{"compound": "tetragonal PuAsSe", "space_group": "P4/nmm", "method": "HSE", "maximum local magnetic moment [μB]": 4.79, "saturation magnetization [T]": 0.00, "min(E_non-FM) − EFM [meV per magnetic atom]": -12}
{"compound": "tetragonal MgFeSi2O6", "space_group": "I4/m", "method": "r²SCAN+U", "maximum local magnetic moment [μB]": 3.47, "saturation magnetization [T]": 0.00, "min(E_non-FM) − EFM [meV per magnetic atom]": -11}
{"compound": "triclinic Co(ClO2)(ClO4)Cl", "space_group": "P-1", "method": "r²SCAN+U", "remark": "the magnetic order is undecided", "maximum local magnetic moment [μB]": 2.64, "saturation magnetization [T]": 0.07, "min(E_non-FM) − EFM [meV per magnetic atom]": -31}
{"compound": "tetragonal Ba2Ca5Ir3N8", "space_group": "P4mm", "method": "r²SCAN", "maximum local magnetic moment [μB]": 0.33, "saturation magnetization [T]": 0.06, "spin polarization ratio at the Fermi energy (absolute value) [%]": 21, "min(E_non-FM) − EFM [meV per magnetic atom]": 73}
{"compound": "orthorhombic LiNiCrO4", "space_group": "Imma", "method": "r²SCAN+U", "maximum local magnetic moment [μB]": 1.64, "saturation magnetization [T]": 0.52, "spin polarization ratio at the Fermi energy (absolute value) [%]": 100, "min(E_non-FM) − EFM [meV per magnetic atom]": 6}
{"compound": "Ac2MnTcO6", "space_group": "Fm-3m", "method": "r²SCAN+U", "maximum local magnetic moment [μB]": 4.06, "saturation magnetization [T]": 0.17, "min(E_non-FM) − EFM [meV per magnetic atom]": -61.8}
{"compound": "Ruddlesden–Popper bilayer strontium ruthenate", "space_group": "I4/mmm", "method": "r²SCAN", "remark": "the magnetic order is undecided", "maximum local magnetic moment [μB]": 1.14, "saturation magnetization [T]": 0.30, "spin polarization ratio at the Fermi energy (absolute value) [%]": 84, "min(E_non-FM) − EFM [meV per magnetic atom]": 0.0}
{"compound": "Gd7O3N5", "space_group": "R3m", "method": "GGA-PBE", "maximum local magnetic moment [μB]": 6.83, "saturation magnetization [T]": 1.68, "min(E_non-FM) − EFM [meV per magnetic atom]": -5.7}
{"compound": "La2CuTiO6", "space_group": "P21/c", "method": "r²SCAN", "maximum local magnetic moment [μB]": 0.67, "saturation magnetization [T]": 0.00, "min(E_non-FM) − EFM [meV per magnetic atom]": -5}
{"compound": "NaFe2O4", "space_group": "P-1", "method": "r²SCAN", "maximum local magnetic moment [μB]": 3.85, "saturation magnetization [T]": 0.14, "min(E_non-FM) − EFM [meV per magnetic atom]": -116}
{"compound": "rhombohedral AuCrS2", "space_group": "R-3m", "method": "r²SCAN+rVV10", "maximum local magnetic moment [μB]": 2.72, "saturation magnetization [T]": 0.00, "min(E_non-FM) − EFM [meV per magnetic atom]": -6}
{"compound": "ScWF6", "space_group": "Fm-3m", "method": "r²SCAN", "maximum local magnetic moment [μB]": 1.44, "saturation magnetization [T]": 0.00, "min(E_non-FM) − EFM [meV per magnetic atom]": -11}